DFT results

| formula | symmetry | case | method | calculated lowest direct bandgap [eV] |
|---|---|---|---|---|
| cubic CsO4Cl | F-43m | +2.4% biaxial strain in the (001) plane, other dimensions held | PBE0@PBE | 7.846 |